Simulation summary

DFT-r2SCAN run on Na2Rh2Ga2B (sodium rhodium gallium boride) (No. 139) finished: computed E_g = 0.00 eV
HSE06 + SOC run on CaSn4Se5 (Immm) finished: σ_a/τ (undoped, 300 K) = 0.010 ×10¹⁸ per Ω m s, σ_a/τ (undoped, 600 K) = 0.32 ×10¹⁸ per Ω m s, σ_a/τ (undoped, 900 K) = 1.4 ×10¹⁸ per Ω m s, intrinsic b-axis conductivity per unit relaxation time (σ_b/τ) at room temperature = 0.027 ×10¹⁸ per Ω m s, intrinsic b-axis conductivity per unit relaxation time (σ_b/τ) at T = 600 K = 0.73 ×10¹⁸ per Ω m s, intrinsic b-axis conductivity per unit relaxation time (σ_b/τ) at T = 900 K = 2.9 ×10¹⁸ per Ω m s
r2SCAN+rVV10 run on Ba6ZrO8 (barium zirconium oxide) (No. 225) finished: total magnetic moment per atom = 0.00 Bohr magnetons per atom
DFT-r2SCAN run on TiSiAs (No. 129) finished: mean Ti Bader volume = 9.8 Å3, mean Si Bader volume = 16.5 Å3, mean As Bader volume = 20.8 Å3
DFT-r2SCAN run on Sr2Ru2O7 (Fd-3m) finished: interband ε_2 at 0.5 eV = 3.5, interband ε_2 at 0.75 eV = 2.0, interband ε_2 at 1 eV = 3.4, interband ε_2 at 1.25 eV = 6.5, interband ε_2 at 1.5 eV = 9.8, interband ε_2 at 2 eV = 10
r2SCAN+rVV10 run on amorphous Si–Ba–O (23.1 at.% Si, 15.4 at.% Ba and 61.5 at.% O) (remark: a learned potential made the glass) finished: specific heat capacity in the harmonic approximation at 100 K = 0.216 J/(g K), specific heat capacity in the harmonic approximation at 150 K = 0.297 J/(g K), specific heat capacity in the harmonic approximation at 200 K = 0.361 J/(g K), specific heat capacity in the harmonic approximation at 250 K = 0.412 J/(g K), specific heat capacity in the harmonic approximation at room temperature = 0.454 J/(g K), specific heat capacity in the harmonic approximation at 400 K = 0.516 J/(g K)
SevenNet-l3i5 (machine-learned potential) run on Ba2GeO4 (No. 70) finished: lowest optical phonon frequency at Γ (imaginary shown as negative) = 48.10 cm⁻¹
DFT-HSE06 run on TlFe2AuBr8 (thallium iron gold bromide) (No. 2) finished: computed direct band gap = 2.54 eV, computed SOC-corrected band gap = 2.46 eV
r2SCAN+rVV10 run on Cs2GaF5 (P4/mmm) finished: self-trapped hole (STH) level above E_v = 4.10 eV, E_ST(h⁺) = 1.591 eV
DFT-r2SCAN run on LiNbO3-type MgSnO3 finished: crystal density = 5.704 g/cm³, average distance from each atom to its closest neighbor = 2.035 angstrom, cell length a = 5.239 angstrom, average nearest-neighbor distance at the 3-coordinate Mg site = 2.036 angstrom
DFT-PBEsol run on Ga2SbP (No. 26) finished: mixing energy relative to GaP and GaSb in the P63mc structure = 45.03 meV per atom
DFT-r2SCAN run on Y3Ru2Pd (P4/mmm) finished: ρλ along the worst axis = 17.8 ×10⁻¹⁶ Ω m²
r2SCANh run on hexagonal BaZrSe3 (P63/mmc) finished: E_form = -1.93 eV per atom
r2SCAN+rVV10 and r2SCAN run on CdI2-type HfS2 finished: Fröhlich coupling constant α for electrons = 1.56, polaronic binding energy of a conduction electron = 56 meV, electron polaron effective mass = 0.92 m₀, hole Fröhlich parameter α_h = 1.83, polaronic binding energy of a hole = 69 meV, average ħω_LO = 36 meV
DFT-r2SCAN run on Tc2Si (technetium silicide) (No. 139) finished: modulus of elasticity in shear = 151 GPa, Young's modulus E = 387 GPa
DFT-r2SCAN run on TmRu3B2 (P6/mmm) finished: B_0 = 242 GPa